TiSiS₂ (Pmm2) by LDA => atomic volume 16.2 A^3/atom
Mn₇O₁₂ (P1̄) by r²SCAN+U => largest atomic magnetic moment 4.10 Bohr magnetons, μ_0M_s 1.41 T, energy of the lowest non-ferromagnetic order relative to the ferromagnetic state 1.4 meV per magnetic atom
Sc₃YO₅ (Cmcm) by GGA-PBE => crystal density 4.70 g/cm^3, E_coh 6.79 eV atom⁻¹, density of states at the Fermi energy 0.39 per eV per atom
TlFe₄Sb₁₂ (Im3̄), j: 0.41, double counting: fixed, kelvin: 600 by PBEsol+DMFT at 600 K with J = 0.41 eV and a fixed double counting => share of the density of states projected onto magnetic ions at the poorer gap edge in dynamical mean-field theory (0 if there is no gap or a wide band sets it) 0.0 %